Computed values

FeSe2 (P-421m) by derived from r²SCAN and from the RPA on formation and cohesion (on r²SCAN's orbitals) → formation energy difference (RPA − DFT) -0.02 eV atom⁻¹